DFT results

beta-In2S3, In and S on each other's sites, charge: 0 by DFT-r2SCAN (remark: ends as another defect, in which an exchanged atom lies far from the site that it was given) => energy cost of swapping two nearby atoms 3.55 eV
Ru2Al3 (I4/mmm, No. 139), Al and Ru on each other's sites, charge: 0 by DFT-r2SCAN => energy cost of swapping two nearby atoms 2.51 eV
chopinite Mg3(PO4)2 (P21/c, No. 14), O and P on each other's sites, charge: 0 by DFT-r2SCAN (remark: ends as another defect, in which an exchanged atom lies far from the site that it was given) => energy cost of swapping two nearby atoms 13.94 eV
Mg3Mo2Al18 (Fd-3m, No. 227), Al and Mg on each other's sites, charge: 0 by DFT-r2SCAN => energy cost of swapping two nearby atoms 0.74 eV
LaCuSb2 (P4/nmm, No. 129), Cu and Sb on each other's sites, charge: 0 by r²SCAN+rVV10 => energy cost of swapping two nearby atoms 3.55 eV
α-Cu3V2O8 (P-1), Cu and V on each other's sites, charge: 0 by DFT-r2SCAN => energy cost of swapping two nearby atoms 2.70 eV